| Formula | Symmetry | Method | Volume-specific absorption cross-section σ_abs/V of a small sphere in H₂O (400–700 nm) [μm²/μm³] | Volume-specific absorption cross-section σ_abs/V of a small sphere in H₂O (700–1350 nm) [μm²/μm³] |
|---|---|---|---|---|
| NbIrGa | P-6m2 | r²SCAN | 8.8 | 5.1 |
| TiHoSi | P4/nmm | r²SCAN | 14 | 5.6 |
| IrNiFe2 | Pmmm | r²SCAN | 8.4 | 2.6 |
| Pd9Cu3B5 | P-62m | r²SCAN | 17 | 4.2 |
| Cu2SrP2 | P4/nmm | r²SCAN | 16 | 11 |
| Sn2AgSb2 | C2/m | r2SCAN+rVV10 | 8.7 | 3.3 |
| Rh2Mg4Ca | P4_2/mnm | r²SCAN | 20 | 5.1 |
| BiNi4Sr2Sb3 | P-4m2 | r²SCAN | 22 | 8.8 |
| Ca2YS3 | Immm | r²SCAN | 4.5 | 38 |
| antiperovskite AlCe3C | - | r²SCAN | 18 | 5.1 |
| Sc2Mg2Fe | I4/mmm | r²SCAN | 19 | 4.8 |
| Cu2Y3 | P4/mbm | r²SCAN | 22 | 5.6 |
| Sn4Al2Ca3 | C2/m | r²SCAN | 9.9 | 2.8 |
| CaRhBi | Pnma | r²SCAN | 21 | 9.4 |
| BiSnTi4N2 | P-6m2 | r²SCAN | 17 | 4.8 |
| RuAcPN | P4/nmm | r²SCAN | 8.9 | 9.3 |